Computed values

Task: estimate the r2SCAN+rVV10 result for Br2 O4 S1 Sn1 (space group P-1).
Answer: density 3.71 g/cm³ and cohesive energy 3.88 eV/atom

Task: estimate the r²SCAN result for Al1 N4 Na1 Si2 (space group P21).
Answer: net magnetic moment 0.0 μB per atom

Task: estimate the r²SCAN result for Mg2 Pr1 Rh2 Zn2 (space group P42/mnm).
Answer: volume 18 Å³ per atom

Q: What does SevenNet-l3i5 (machine-learned potential) give for Mg1 O3 Zr1 (space group Amm2)?
A: The volume is 15 Å³ per atom.

Q: What does GGA-PBEsol give for Au3 Cs1 Se2 (space group P-3m1)?
A: The lowest optical phonon at the zone centre (negative if imaginary) is 36.80 cm⁻¹.

Task: estimate the r²SCAN result for ZrCuBe (space group P63/mmc).
Answer: volume 15 Å³ per atom

Q: What does an independent-particle absorption spectrum (r2SCAN, shifted to HSE06's gap) give for MgCdSi2P4 (space group Pc) (gap: HSE06, wavelength: 589, thickness: 500)?
A: The theoretical height of the onset of absorption above the band gap is 0.48 eV, the spread of the onset of absorption between polarisations is 0.02 eV, the absorption coefficient at 589 nm is 0.00 per μm, the limiting solar efficiency of a film 500 nm thick is 5.8 %, the refractive index at 589 nm is 3.17 and the birefringence at 589 nm is 0.048.

Q: What does r²SCAN give for Hf3 O8 Ti1 (space group P2/m) (at 1.5 GPa)?
A: The volume is 12 Å³ per atom.

Task: estimate the r2SCAN+rVV10 result for Cl6 Mg2 Zn1 (space group P-31m).
Answer: highest vibration at Γ, without the longitudinal shift 331 cm⁻¹, strongest Raman line between 120 and 400 cm⁻¹ 252 cm⁻¹, scattering efficiency of the strongest Raman line between 120 and 400 cm⁻¹ 141.8 10⁻⁹ per cm and steradian, scattering efficiency of all the Raman lines between 120 and 400 cm⁻¹, longitudinal ones aside 155.0 10⁻⁹ per cm and steradian and share of the strongest Raman line between 120 and 400 cm⁻¹ in the spectrum's area 92 %

Q: What does PBE+D3(BJ) give for a sheet of Zr3TiSe8 (space group Pmm2) (2 layers)?
A: The cleavage energy is 0.4 J/m².

Task: estimate the GGA-PBE result for the (10-10) surface of SiC (space group P63/mmc) (9.9 Å film).
Answer: density of states within about 0.2 eV of the Fermi level 0.404 states/eV per atom

Task: estimate the r²SCAN result for Mo1 O6 Sr3 (space group P21/c).
Answer: density 5.14 g/cm³, energy above competing phases 13 meV/atom and cohesive energy 5.67 eV/atom